- Tl₂ZnFeF₆ (Immm): HSE06 maximum magnitude of the atomic-sphere moment μ(Fe) 3.51 μ_B
- LaTe3 (Cmcm): PBE0 ΔHf -1.23 eV/atom
- TiCo₇ (Fm-3m): LDA V/N 10.4 A^3/atom
- KGaS₂ (C2/c): r²SCAN shifted to the HSE06 gap long-wavelength refractive index 2.05, electronic dielectric constant 4.19, RI at 589 nm 2.11, long-wavelength refractive-index anisotropy 0.018, birefringence Δn at 589 nm 0.025, constringence 22
- Mn₂Fe (I4/mmm): r²SCAN compression modulus 98 GPa
- β-Ca₂SiO₄, F dopant on an O site (F_{O}), 4e (0.28, 0.51, 0.06): r²SCAN with HSE06 band edges spectral width of the emission at room temperature (h⁺ capture, initial q = -1) 0.87 eV
- Zn2PdCl6 (C2/c): r²SCAN+rVV10 electron density-of-states effective mass 9.3 m_e, effective density of states in the conduction band at room temperature 7.1e+20 per cm³, spacing of the two lowest CBs 0.00 eV, mh* 10 m_e, hole DOS effective mass 15 m_e, effective density of states at the valence band edge at room temperature 1.4e+21 per cm³
- Zn₄OS₃ (P-43m): HSE06 κL along the highest-κL direction (BTE, HSE06, 300 K) 21.01 W/m·K
- C₁₀H₆Cl₂N₂S₂ (P-1): r²SCAN+rVV10 E above hull 277 meV per atom, crystal binding energy relative to isolated atoms 5.00 eV/atom, density ρ 1.79 g/cm3
- arsenic replacing silicon at the interface of C54 TiSi₂(311) on Si(111), 1.3×10¹⁴ atoms/cm²: r²SCAN (remark: the contact is strongly strained; an idealized interface; this method failed its lab check) E_seg (from bulk Si) -0.80 eV, energy change on moving the dopant from bulk C54-phase TiSi₂ to the interface -0.19 eV, difference in impurity formation energy, bulk C54-TiSi₂ minus bulk Si -0.60 eV
- Ca₂YTaN₄ (P2/m): r²SCAN effective mass of holes in the b direction 0.32 m_e, hole mass 4° off the bc-plane normal 0.58 m_e, hole effective mass mh* at 4° from [001] 0.93 m_e
- Na₅NpO₆ (C2/m): r²SCAN (remark: without LO-TO splitting) highest phonon wavenumber at q = 0 (without LO–TO splitting) 685 cm-1
- zinc-blende GaAs (F-43m), Ge on Ga's site: HSE06 (remark: further charges may be stable) donor level (0/+) below Ec 0.00 eV; vs measured: GaAs (F-43m): defect level below the conduction band 0.0061 eV (for Ge, donor, on Ga site)
- POCl₂F (P2₁/c): r²SCAN+rVV10 B/G 1.77, longitudinal speed of sound 2.89 km/s, transverse wave speed cT 1.64 km/s, vm 1.82 km/s, ΘD 198 K, glass limit of κ_lat 0.46 W/m·K
- Bi(HSeO3)(SeO3) (Cc): r²SCAN+rVV10 hole DOS effective mass 7.6 m_e, effective density of states at the valence band edge at room temperature 5.3e+20 per cm³, ΔE(VB1–VB2) 0.21 eV
- La8AsSe4S3 (R-3m): r²SCAN+rVV10 n(La 5d) per atom summed over filled states 2.1, n(La 4f) per atom summed over filled states 0.2, occupied La 4f band centre relative to EF -2.38 eV, n(As 4s) per atom summed over filled states 1.4, occupied As 4s band centre relative to EF -10.74 eV, n(As 4p) per atom summed over filled states 3.7